Computed values

Task: estimate the r2SCAN+rVV10 with HSE06 band edges result for a hexagonal MnTe(10-12)/rhombohedral Al2O3(0001) heterostructure, coincidence cell 2.
Answer: valence offset (film less substrate) 3.42 eV and conduction offset (film less substrate) -3.71 eV

Q: What does r2SCAN+rVV10 give for the tetragonal TiAlN2(001) [rock salt (100)]/cubic SrTiO3(100) interface (remark: this method failed a lab check: work of separation)?
A: The work of separation is 2.17 J/m².

Q: What does r2SCAN give for Gd2Sc2Tl2O in No. 139?
A: The nearest neighbours (Sc–O) is 2.22 Å, the nearest neighbours (Gd–O) is 2.68 Å and the nearest neighbours (Sc–Tl) is 3.08 Å.

Q: What does PBEsol give for Ti2IrSi2 in No. 127?
A: The theoretical band gap is 0.0 eV.

Task: estimate the r2SCAN result for YRh2Ge2 in No. 139.
Answer: interband ε2 (0.5 eV) 48, interband ε2 (0.75 eV) 37, interband ε2 (1 eV) 31, interband ε2 (1.25 eV) 23, interband ε2 (1.5 eV) 19 and interband ε2 (2 eV) 16

Q: What does r2SCAN give for YPd2Al5 in No. 71?
A: The formation energy is -0.7 eV/atom.

Task: estimate the r2SCAN result for Mg2In7 in No. 162.
Answer: permittivity at 633 nm (ε1) -40 and permittivity at 633 nm (ε2) 20

Task: estimate the r2SCAN+rVV10 with HSE06 band edges result for a tellurium substitutional on bismuth (TeBi) in Y3Au3Bi4 in No. 220 (in the growth regime where the defect forms most readily).
Answer: formation energy with Fermi level at valence band top (charge +1) 0.36 eV and formation energy with Fermi level at valence band top (charge 0) 1.10 eV

Task: estimate the r2SCAN result for LaTiNbO6 in No. 5.
Answer: bulk modulus 128 GPa

Q: What does r2SCAN give for Mg2InN in No. 63?
A: The electrons per atom (filled shells, In 5s) is 1.3, the band centre from the Fermi level (filled shells, In 5s) is -5.58 eV, the electrons per atom (filled shells, In 5p) is 2.4, the band centre from the Fermi level (filled shells, In 5p) is -2.89 eV, the electrons per atom (filled shells, N 2p) is 5.0 and the band centre from the Fermi level (filled shells, N 2p) is -3.22 eV.

Task: estimate the r2SCAN+rVV10 result for C8H4F3NO3 in No. 62.
Answer: electrons per atom (filled shells, C 2p) 2.5, band centre from the valence band top (filled shells, C 2p) -4.50 eV, electrons per atom (filled shells, H 1s) 0.7, band centre from the valence band top (filled shells, H 1s) -5.07 eV, electrons per atom (filled shells, O 2p) 4.4 and band centre from the valence band top (filled shells, O 2p) -2.76 eV

Q: What does r2SCAN give for the (221) face of Mn3Pd5 in No. 65?
A: The work function is 4.6 eV.

Task: estimate the r2SCAN result for a beryllium–carbon defect pair (BeAl–CN) in wurtzite aluminum nitride in No. 186 (remark: Be_Al–C_N(+4) may not be converged).
Answer: transition level above valence band (+4/0) 0.37 eV

Task: estimate the HSE06 result for Na4Li5(BO3)3 in No. 15.
Answer: electronic permittivity 2.37, refractive index 1.54, birefringence 0.024, reflectance below the gap 0.045 and electronic polarisability 15.7 Å³ per formula unit

Task: estimate the PBEsol result for chalcopyrite silver aluminum selenide.
Answer: bulk modulus 62 GPa

Q: What does r2SCAN give for Mg2Co2In in Immm?
A: The field gradient Vzz (Mg) is 1.13 ×10²¹ V/m², the field gradient's asymmetry (Mg) is 0.75, the quadrupole coupling size (Mg) is 5.43 MHz, the highest NQR line (Mg) is 1.50 MHz, the field gradient Vzz (Co) is -3.20 ×10²¹ V/m² and the field gradient's asymmetry (Co) is 0.04.

Task: estimate the r2SCAN+rVV10 result for chalcopyrite cadmium germanium arsenide in No. 122.
Answer: field gradient Vzz (Cd) 4.58 ×10²¹ V/m², field gradient's asymmetry (Cd) 0.00, field gradient Vzz (Ge) 0.32 ×10²¹ V/m², field gradient's asymmetry (Ge) 0.00, quadrupole coupling size (Ge) 1.53 MHz and highest NQR line (Ge) 0.254 MHz

Q: What does r2SCAN give for Nd3SbO7 in No. 63?
A: The rms displacement at 298 K (O, a) is 0.096 Å, the rms displacement at 298 K (O, b) is 0.085 Å and the rms displacement at 298 K (O, c) is 0.076 Å.

Task: estimate the r2SCAN with spin–orbit coupling result for electrons in Sr3ZnPtO6 in R-3c (remark: The electrons are so heavy that they may hop rather than move in bands, which the calculation assumes).
Answer: highest power factor over relaxation time (300 K) 15 ×10¹⁰ W/(m K² s), highest power factor over relaxation time (600 K) 19 ×10¹⁰ W/(m K² s) and highest power factor over relaxation time (900 K) 18 ×10¹⁰ W/(m K² s)

Q: What does r2SCAN with HSE06 band edges give for Al on Si's site in Ag6SiO4(SeO4) in I41/amd (in equilibrium with the phases into which the crystal would decompose)?
A: The formation energy with Fermi level at valence band top (charge 0) is 1.50 eV and the formation energy with Fermi level at valence band top (charge -1) is 1.70 eV.

Q: What does HSE06 give for Ba3Zn2Sb4 in No. 12?
A: The formation energy is -0.9 eV/atom.

Q: What does r2SCAN+rVV10 give for Cs2RbYCl6 in No. 59?
A: The hole mass (along a) is 1.7 m_e, the hole mass (along b) is 15 m_e and the hole mass (along c) is 15 m_e.

Task: estimate the PET-OMat-S+D3(BJ) (machine-learned potential) result for KCs2P in No. 225.
Answer: elastic constant C11 11.89 GPa, elastic constant C12 14.33 GPa and elastic constant C44 12.18 GPa

Task: estimate the r2SCAN result for LaMg2PtIn in No. 107.
Answer: colour CIELAB (L*) 81, colour CIELAB (a*) 0.00, colour CIELAB (b*) 7 and colour CIELAB (C*) 7